DFT results

DFT (r2SCAN) run on Ca2Cu2In in Cmmm finished: optical reflectivity R at 450 nm = 44 %, optical reflectivity R at 550 nm = 61 %, optical reflectivity R at 633 nm = 66 %, optical reflectivity R at 650 nm = 67 %
DFT (r2SCAN) run on AuIr2Mg6 in #164 finished: optical reflectivity R at 450 nm = 53 %, optical reflectivity R at 550 nm = 52 %, optical reflectivity R at 633 nm = 56 %, optical reflectivity R at 650 nm = 57 %
DFT (r2SCAN) run on AuEuIn in #62 finished: optical reflectivity R at 450 nm = 52 %, optical reflectivity R at 550 nm = 55 %, optical reflectivity R at 633 nm = 56 %, optical reflectivity R at 650 nm = 57 %
DFT (r2SCAN) run on Ag8Ba3Mg3 in #71 finished: optical reflectivity R at 450 nm = 67 %, optical reflectivity R at 550 nm = 68 %, optical reflectivity R at 633 nm = 70 %, optical reflectivity R at 650 nm = 70 %
r2SCAN+rVV10 run on ordered La2Sn0.5Si0.5Te in #10 finished: optical reflectivity R at 450 nm = 36 %, optical reflectivity R at 550 nm = 35 %, optical reflectivity R at 633 nm = 33 %, optical reflectivity R at 650 nm = 33 %
DFT (r2SCAN) run on CuMg14Zr in #187 finished: optical reflectivity R at 450 nm = 75 %, optical reflectivity R at 550 nm = 75 %, optical reflectivity R at 633 nm = 78 %, optical reflectivity R at 650 nm = 78 %
r2SCAN+rVV10 run on Ba2In2Bi5 in P4/mmm finished: optical reflectivity R at 450 nm = 62 %, optical reflectivity R at 550 nm = 62 %, optical reflectivity R at 633 nm = 65 %, optical reflectivity R at 650 nm = 66 %
DFT (r2SCAN) run on Ga9LaPd3 in #12 finished: optical reflectivity R at 450 nm = 63 %, optical reflectivity R at 550 nm = 66 %, optical reflectivity R at 633 nm = 68 %, optical reflectivity R at 650 nm = 68 %
DFT (r2SCAN) run on NSc2SnZr in #123 finished: optical reflectivity R at 450 nm = 37 %, optical reflectivity R at 550 nm = 37 %, optical reflectivity R at 633 nm = 53 %, optical reflectivity R at 650 nm = 54 %
DFT (r2SCAN) run on Ca3Mg3Ga8 in Immm finished: optical reflectivity R at 450 nm = 65 %, optical reflectivity R at 550 nm = 61 %, optical reflectivity R at 633 nm = 58 %, optical reflectivity R at 650 nm = 58 %
DFT (r2SCAN) run on Ru6SnZr5 in #71 finished: optical reflectivity R at 450 nm = 51 %, optical reflectivity R at 550 nm = 50 %, optical reflectivity R at 633 nm = 51 %, optical reflectivity R at 650 nm = 50 %
DFT (r2SCAN) run on PdPt5 in Cmmm finished: optical reflectivity R at 450 nm = 74 %, optical reflectivity R at 550 nm = 78 %, optical reflectivity R at 633 nm = 82 %, optical reflectivity R at 650 nm = 83 %
DFT (r2SCAN) run on Bi2Ir3S2 in #12 finished: optical reflectivity R at 450 nm = 46 %, optical reflectivity R at 550 nm = 45 %, optical reflectivity R at 633 nm = 44 %, optical reflectivity R at 650 nm = 43 %
DFT (r2SCAN) run on Pd12SbSc3 in #123 finished: optical reflectivity R at 450 nm = 64 %, optical reflectivity R at 550 nm = 57 %, optical reflectivity R at 633 nm = 52 %, optical reflectivity R at 650 nm = 52 %
DFT (r2SCAN) run on AlIr2Li2Mg3 in #115 finished: optical reflectivity R at 450 nm = 59 %, optical reflectivity R at 550 nm = 62 %, optical reflectivity R at 633 nm = 66 %, optical reflectivity R at 650 nm = 66 %
r2SCAN+rVV10 run on BaBiSn in #63 finished: optical reflectivity R at 450 nm = 56 %, optical reflectivity R at 550 nm = 57 %, optical reflectivity R at 633 nm = 56 %, optical reflectivity R at 650 nm = 56 %
DFT (r2SCAN) run on NdPd2Si in Pnma finished: optical reflectivity R at 450 nm = 44 %, optical reflectivity R at 550 nm = 54 %, optical reflectivity R at 633 nm = 54 %, optical reflectivity R at 650 nm = 55 %
DFT (r2SCAN) run on HfRhSc2 in #63 finished: optical reflectivity R at 450 nm = 47 %, optical reflectivity R at 550 nm = 52 %, optical reflectivity R at 633 nm = 54 %, optical reflectivity R at 650 nm = 54 %
DFT (r2SCAN) run on AlMnRuW in #216 finished: optical reflectivity R at 450 nm = 61 %, optical reflectivity R at 550 nm = 62 %, optical reflectivity R at 633 nm = 59 %, optical reflectivity R at 650 nm = 60 %
DFT (r2SCAN) run on Ni5Sc4Zn in #123 finished: optical reflectivity R at 450 nm = 40 %, optical reflectivity R at 550 nm = 39 %, optical reflectivity R at 633 nm = 45 %, optical reflectivity R at 650 nm = 46 %
DFT (r2SCAN) run on Ir2NbRh6 in #12 finished: optical reflectivity R at 450 nm = 70 %, optical reflectivity R at 550 nm = 73 %, optical reflectivity R at 633 nm = 74 %, optical reflectivity R at 650 nm = 74 %
DFT (r2SCAN) run on C3OsSc3 in #63 finished: optical reflectivity R at 450 nm = 39 %, optical reflectivity R at 550 nm = 36 %, optical reflectivity R at 633 nm = 36 %, optical reflectivity R at 650 nm = 36 %
DFT (r2SCAN) run on Ga8In in #139 finished: optical reflectivity R at 450 nm = 93 %, optical reflectivity R at 550 nm = 92 %, optical reflectivity R at 633 nm = 92 %, optical reflectivity R at 650 nm = 92 %
DFT (r2SCAN) run on Ag4Ba3In4 in #12 finished: optical reflectivity R at 450 nm = 38 %, optical reflectivity R at 550 nm = 57 %, optical reflectivity R at 633 nm = 62 %, optical reflectivity R at 650 nm = 63 %